First-principles data

When GaBAl6P8 in P1 is calculated with PET-OMat-S (machine-learned potential), the volume of the conventional unit cell (Z = 1) is 313.0 Å³.

We ran BLYP on LaCuZnAl2 in I-4m2 and found that its volume of the conventional unit cell is 207.8 Å³ and its number of atoms in the cell is 10.

We ran DFT-PBEsol on Mg2Cd2HgTe5 in R3m and found that its volume of the conventional unit cell (hexagonal axes, 30 atoms) is 1019 Å³.

When BeGePAs in I212121 is calculated with PET-MAD-S 1.6 (machine-learned potential), the volume of the conventional unit cell (Z = 4) is 299.4 Å³.

When Hf3Zr4Sn in Pmm2 is calculated with DFT-PBE, the volume of the conventional unit cell (Z = 1) is 182.5 Å³.

We ran DFT-PBEsol on alpha-Ge3N4 and found that its volume of the conventional unit cell (Z = 4) is 348.3 Å³.

We ran r2SCAN-L on MgZn2S3 in P3m1 and found that its volume of the conventional unit cell (6 atoms) is 123.3 Å³.

We ran PET-OMAD-S (machine-learned potential) on HfWC2 in P4/mmm and found that its volume of the conventional unit cell is 44.46 Å³, its number of atoms in the cell is 4 and its volume per atom is 11.12 Å³.

When HfTa2Te6 in C2/m is calculated with r2SCAN+rVV10, the volume of the conventional unit cell is 508.5 Å³ and the number of atoms in the cell is 18.

We ran SevenNet-0 (machine-learned potential) on CdAuP3 in C2/m and found that its volume of the conventional unit cell (20 atoms) is 409.2 Å³ and its volume per atom is 20.46 Å³.

When Heusler Ba2HgSn is calculated with r2SCAN+rVV10, the volume of the conventional unit cell is 586.6 Å³, the number of formula units Z is 4 and the volume per atom is 36.66 Å³.

When AuBi2 in Fm-3m is calculated with DFT-r2SCAN, the volume of the conventional unit cell (12 atoms) is 346.9 Å³ and the volume per atom is 28.91 Å³.

When In2CAt2 in P-3m1 is calculated with r2SCAN+D3(BJ), the volume of the conventional unit cell is 131.1 Å³ and the number of formula units Z is 1.

When TaPtAl in F-43m is calculated with PET-MAD-S 1.6 (machine-learned potential), the volume of the conventional unit cell (Z = 4) is 221.1 Å³.

When Ba2Pd2TeSe in C2/m is calculated with DFT-PBEsol, the volume of the conventional unit cell is 632.5 Å³, the number of formula units Z is 4 and the volume per atom is 26.35 Å³.

When Sc6SbAs3Se2 in C2 is calculated with r2SCAN+SOC, the volume of the conventional unit cell is 510.6 Å³, the number of formula units Z is 2 and the volume per atom is 21.27 Å³.

When Be2SiGeP3Sb in P1 is calculated with DFT-r2SCAN, the volume of the conventional unit cell is 150.5 Å³ and the number of atoms in the cell is 8.

When GeScInTe4 in Cccm is calculated with DFT-PBE, the volume of the conventional unit cell is 852.3 Å³ and the number of atoms in the cell is 28.

We ran r2SCAN+rVV10 on Cs2O in Pnma and found that its volume of the conventional unit cell is 387.5 Å³, its number of atoms in the cell is 12 and its volume per atom is 32.29 Å³.

When HgZnSe2 in P3m1 is calculated with PET-OMAD-S (machine-learned potential), the volume of the conventional unit cell (4 atoms) is 101.7 Å³.

We ran DFT-PBE on NiGe in Pm-3m and found that its volume of the conventional unit cell (Z = 1) is 26.30 Å³.

When LaSn5 in P4/mmm is calculated with r2SCAN+rVV10, the volume of the conventional unit cell is 168.7 Å³ and the number of atoms in the cell is 6.

We ran r2SCAN+U on Tl2Pu2Br7 in Cmmm and found that its volume of the conventional unit cell (22 atoms) is 788.9 Å³.

We ran DFT-r2SCAN on Hf2Os3P in P63/mmc and found that its volume of the conventional unit cell (Z = 2) is 189.2 Å³ and its volume per atom is 15.77 Å³.

When Ti4Ta2AuC4Cl3 in C2/m is calculated with DFT-r2SCAN, the volume of the conventional unit cell (56 atoms) is 803.6 Å³.

When Mo2InGaO8 in Imm2 is calculated with HSE12, the volume of the conventional unit cell is 267.9 Å³ and the number of atoms in the cell is 24.

We ran PET-MAD-S 1.6 (machine-learned potential) on NaBiTi2O6 in R3 and found that its volume of the conventional unit cell (hexagonal axes) is 352.7 Å³ and its number of formula units Z is 3.

When Rb2KI3 in P-3m1 is calculated with DFT-r2SCAN, the volume of the conventional unit cell (Z = 1) is 291.9 Å³.

We ran MACE-MPA-0 (machine-learned potential) on NaLi2Sc6Nb3N12 in Fmm2 and found that its volume of the conventional unit cell (Z = 4) is 1083 Å³.

When Cd2Zn3Se4Te in R3m is calculated with DFT-r2SCAN, the volume of the conventional unit cell (hexagonal axes) is 785.9 Å³, the number of formula units Z is 3 and the volume per atom is 26.20 Å³.

When NdB6 in Pm-3m is calculated with DFT-PBEsol, the volume of the conventional unit cell is 69.44 Å³, the number of atoms in the cell is 7 and the volume per atom is 9.920 Å³.

We ran r2SCAN+rVV10 on C6H6O6U in Pnnm and found that its volume of the conventional unit cell is 848.2 Å³ and its number of formula units Z is 4.